C1 La1 Mn2 Si1 in Cmcm, double counting: fixed, bands: r2scan, kelvin: 600 | r2SCAN+DMFT at 600 K with a fixed double counting | magnetic-ion contribution to the states at the poorer edge of the DMFT gap (0 if there is no gap or a wide band sets it): 0.00 %
Ca2 Li1 Pu1 S4 in P2/m | r2SCAN | electron density-of-states effective mass: 11 m_0 | conduction-band effective DOS at 300 K: 8.6e+20 per cm³ | energy difference from the first conduction band to the next with the same spin: 0.24 eV | energy offset to the CBM of the other spin channel: 0.51 eV | hole effective mass: 1.9 m_0 | valence band DOS mass: 1.0 m_0